Simulation summary

## ScCu2 (P6/mmm)
r2SCAN-L results
unit-cell volume: 46.54 Å³
number of atoms in the cell: 3